Calculated properties

TaSiAs (space group P4/nmm)
functional: anisotropic Eliashberg theory in r2SCAN
superconducting transition temperature from anisotropic Eliashberg theory with the r2SCAN functional: 0.0 K